First-principles data

HSE06 gives Mg3La4Y (110) (space group P4/mmm, #123) (10.9 Å thin film) a mean density of states in a window of roughly ±0.2 eV centred on EF of 0.909 states/eV per atom.
PBEsol predicts that the (100) surface of CrIr2Rh (space group I4/mmm) (3.8 Å film) has a mean density of states in a window of roughly ±0.2 eV centred on EF of 1.622 states/eV per atom and a spin polarisation of the electronic states near the Fermi level of 0.25 %.